DFT results

Lu2S2Te (space group P-3m1)
functional: HSE06 hybrid DFT
cell volume per atom: 25 Å³ per atom

BaZnSnS<sub>4</sub> (space group Fdd2), substitutional F impurity at the S site, site 16b at 0.13 0.46 0.88
functional: r2SCAN+rVV10 with HSE06 band edges
zero-phonon line (ZPL) for hole capture at q = -1: 1.86 eV
d<sub>FC</sub> (hole capture, initial charge state -1): 1.05 eV
emission maximum assuming radiative hole capture by a center of charge -1: 0.82 eV
full width at half maximum of the emission band at 300 K for hole capture at charge -1: 0.56 eV

Ba<sub>3</sub>MnU<sub>2</sub>S<sub>9</sub> (space group P-3m1)
functional: r2SCAN+rVV10
energy offset ΔE to the next same-spin valence band: 0.00 eV

Co<sub>3</sub>Ir (space group Imm2)
functional: DFT (PBEsol)
ħω_p (majority spin): 3.0 eV
electron-phonon coupling strength in the majority-spin channel: 0.24
majority-spin transport electron-phonon coupling constant: 0.26
ω<sub>p</sub> for minority-spin electrons: 3.9 eV
density of states at the Fermi energy in the minority spin channel: 0.63 per eV per atom
EPC constant λ for minority-spin electrons: 0.49

Ta<sub>2</sub>FePdSn<sub>2</sub> (space group I-42d)
functional: r2SCAN meta-GGA
first-order pressure coefficient of the electronic gap: 4.0 meV/GPa
computed band gap volume deformation potential: -0.69 eV
computed dE_g^dir/d ln V: -1.14 eV
bulk modulus −V(∂P/∂V): 170 GPa

MnCo<sub>5</sub>Zn<sub>6</sub> (space group Cmmm)
functional: PET-OMat-S (machine-learned potential)
Voigt–Reuss–Hill shear modulus: 52.94 GPa
E<sub>VRH</sub>: 141.7 GPa
VRH Poisson's ratio: 0.339
longitudinal wave velocity of the polycrystalline aggregate: 5.068 km/s
transverse elastic wave velocity in the polycrystal: 2.504 km/s
θ<sub>D</sub> from the mean sound velocity: 363.9 K

B-type dysprosium oxide, Dy 3d level, reference: dysprosium, in space group 194
functional: r2SCAN meta-GGA
core-level shift: -0.85 eV
initial-state core-level shift: -3.42 eV
final-state contribution to the core-level shift: 2.57 eV

LaPt (space group Cmcm)
functional: r2SCAN meta-GGA
F<sub>vib</sub>(50 K): 14 meV per atom
F<sub>vib</sub>(100 K): 5 meV per atom
F<sub>vib</sub>(200 K): -29 meV per atom
F<sub>vib</sub>(298 K): -75 meV per atom
F<sub>vib</sub>(600 K): -259 meV per atom
F<sub>vib</sub>(1000 K): -565 meV per atom

HfZr<sub>2</sub>NbN<sub>4</sub> (space group R-3m), (11-20) surface plane, 4.8 Å film
functional: TM
density of states N(E) averaged over approximately E<sub>F</sub> ± 0.2 eV: 0.671 states/eV per atom

ScZrNiRu (space group Pmmm), 99Ru Mössbauer resonance
functional: r2SCAN meta-GGA
Ru IS vs. Ru metal: 0.08 mm/s
Ru Mössbauer quadrupole coupling constant e²qQ: -0.40 mm/s
V<sub>zz</sub>(Ru): -5.16 ×10²¹ V/m²
Ru-site field-gradient asymmetry parameter: 0.88

ordered Hg<sub>0.25</sub>Zn<sub>0.75</sub>Se (space group Pmn2<sub>1</sub>)
functional: r2SCAN+rVV10
average Hg vibrational frequency ω<sub>av</sub>: 63 cm-1
average Zn vibrational frequency ω<sub>av</sub>: 146 cm-1
average Se vibrational frequency ω<sub>av</sub>: 159 cm-1

MgGa<sub>2</sub>Se<sub>2</sub>S<sub>2</sub> (space group R-3m)
functional: r2SCAN+rVV10 shifted to the HSE06 gap
computed absorption onset relative to the band gap: 0.62 eV
absorption threshold for vertical transitions at α = 10 μm⁻¹: 3.67 eV
coefficient of direct absorption for 589 nm light: 0.00 per μm
ideal solar cell efficiency η (thickness L = 0.5 μm, direct absorption): 9.0 %

IrAlSi (space group Pmn2<sub>1</sub>)
functional: r2SCAN meta-GGA
closest Ir–Si contact distance: 2.39 Å
closest Ir–Al contact distance: 2.57 Å

monoclinic B2S3 (space group P21/c)
functional: vdW-DF2
ΔH<sub>f</sub>: -0.5 eV/atom
experimental value: formation enthalpy -60.3 kcal/mol, or -0.523 eV/atom (298.15 K, crystalline)

Cu2InGaTe4 (space group Pmm2)
functional: MS1
remark: doubtful: it includes the strain energy of another functional's geometry
relative energy E<sub>rel</sub> (reference: I-42m ordering): 2.464 meV per atom

O<sub>0.6667</sub>Te<sub>0.3333</sub> glass, substitutional Si impurity at the Te site
functional: HSE06 hybrid DFT
remark: this method failed its lab check; a learned potential made the glass; the carrier often lies away from the defect
CTL standard deviation across sites, (+1/0), relative to E<sub>VBM</sub>: 0.24 eV
CTL standard deviation across sites, (0/-1), relative to E<sub>VBM</sub>: 0.10 eV
CTL standard deviation across sites, (-1/-2), relative to E<sub>VBM</sub>: 0.39 eV
CTL standard deviation across sites, (0/-2), relative to E<sub>VBM</sub>: 0.21 eV